{"formula": "RuTiCa2O6", "sg": "I4/m", "xc": "MACE-MPA-0 (machine-learned potential)", "unit-cell volume (Z = 2) [Å³]": 234.0}
{"formula": "RbAu3Se2", "sg": "P-3m1", "xc": "PBE", "unit-cell volume (Z = 1) [Å³]": 192.6}
{"formula": "CuScSi", "sg": "P-62m", "xc": "PBEsol", "unit-cell volume [Å³]": 135.0, "number of formula units Z": 3}
{"formula": "Pb5Mg", "sg": "P-6m2", "xc": "r²SCAN", "unit-cell volume (Z = 1) [Å³]": 179.0}
{"formula": "hcp Ni", "sg": "P63/mmc", "xc": "PBEsol", "unit-cell volume (2 atoms) [Å³]": 20.84}
{"formula": "Hg5Se2Te3", "sg": "R3m", "xc": "Stillinger-Weber (force field)", "unit-cell volume (hexagonal axes, 30 atoms) [Å³]": 941.9}
{"formula": "MgSiF6", "sg": "R-3", "xc": "r²SCAN", "unit-cell volume (hexagonal axes) [Å³]": 268.8, "number of formula units Z": 3}
{"formula": "ZrBaTe3", "sg": "Pnma", "xc": "HSE06", "unit-cell volume [Å³]": 677.4, "number of formula units Z": 4}